Formula, Symmetry, Functional, Plasma energy [eV], RMS Fermi velocity [×10⁵ m/s], ρλ [×10⁻¹⁶ Ω m²], Lowest Drude plasma frequency [eV], Maximum Drude plasma frequency [eV], Resistivity–mean free path product along the best axis [×10⁻¹⁶ Ω m²]
Cu4Sr5, "P6_3/mcm, No. 193", DFT (r2SCAN), 2.41, 3.03, 28.5, 2.08, 2.96, 20.4
AlGa3Sc2, "Fmmm, No. 69", DFT (r2SCAN), 4.26, 5.57, 16.7, 3.66, 5.12, 12.4
Zn2Rh3Ba, "P6/mmm, No. 191", DFT (r2SCAN), 3.33, 3.33, 17.0, 3.32, 3.34, 16.9
AlCo6Mn5, "Cmmm, No. 65", DFT (r2SCAN), 2.89, 2.52, 17.1, 2.70, 3.13, 14.9